[r²SCAN] GaAlN2 (space group Pna21): unit cell volume (16 atoms) = 174.5 Å³, volume per atom = 10.90 Å³
[r²SCAN+rVV10] 1T-SiTe2 (space group P-3m1): unit cell volume = 84.01 Å³, number of formula units Z = 1
[r²SCAN] sodium lanthanum disulfide (space group #141): unit cell volume = 408.8 Å³, number of atoms in the cell = 16, volume per atom = 25.55 Å³
[PBEsol] La2O6ScTi (space group #14): unit cell volume = 251.7 Å³, number of formula units Z = 2
[r²SCAN+rVV10] rubidium bichromate (space group #15): unit cell volume = 746.2 Å³, number of formula units Z = 4
[Stillinger-Weber (force field)] Cd4STe4Zn (space group #160): unit cell volume (hexagonal axes) = 925.4 Å³, number of atoms in the cell = 30, volume per atom = 30.85 Å³
[r²SCAN] SrMg2InGa (space group I4mm): unit cell volume (10 atoms) = 260.3 Å³
[PBEsol] Rh3GaGe2 (space group P6/mmm): unit cell volume = 97.97 Å³, number of formula units Z = 1, volume per atom = 16.33 Å³
[PBE] B3C3Eu (space group #223): unit cell volume (14 atoms) = 114.4 Å³
[r²SCAN] Pt2Si (space group I4/mmm): unit cell volume = 92.69 Å³, number of atoms in the cell = 6, volume per atom = 15.45 Å³
[SevenNet-l3i5 (machine-learned potential)] Cu2KPSe4 (space group #23): unit cell volume (16 atoms) = 415.8 Å³
[SOGGA] Lu2NBi (space group P4/nmm): unit cell volume (8 atoms) = 168.1 Å³
[rVV10] tin monocarbide (space group #156): unit cell volume = 104.9 Å³, number of atoms in the cell = 6
[TM] Al3BaSi (space group #107): unit cell volume = 216.3 Å³, number of atoms in the cell = 10
[MACE-MPA-0 (machine-learned potential)] FeRuSc2 (space group #123): unit cell volume = 64.79 Å³, number of formula units Z = 1
[r²SCAN] CuMoPt2 (space group #47): unit cell volume = 57.47 Å³, number of atoms in the cell = 4, volume per atom = 14.37 Å³
[r²SCAN] PrAlO3 (space group R-3c): unit cell volume (hexagonal axes, Z = 6) = 321.6 Å³
[GFN1-xTB (tight binding)] W2SSe3 (space group P-3m1): unit cell volume (12 atoms) = 220.5 Å³, volume per atom = 18.38 Å³
[vdW-DF-C09] Ge3N2 (space group #160): unit cell volume (hexagonal axes) = 205.6 Å³, number of formula units Z = 3
[PBEsol] Ba2CoCu2O2Se2 (space group #139): unit cell volume (Z = 2) = 315.2 Å³, volume per atom = 17.51 Å³
[PBEsol] AuNaS2 (space group #127): unit cell volume = 168.4 Å³, number of formula units Z = 2
[PBE] Ba2MnCl6 (space group Fm-3m): unit cell volume (Z = 4) = 950.8 Å³
[PBEsol] HfSe6VZr (space group #156): unit cell volume = 199.8 Å³, number of atoms in the cell = 9
[PBEsol] Ag3Al5 (space group Cmm2): unit cell volume (16 atoms) = 260.2 Å³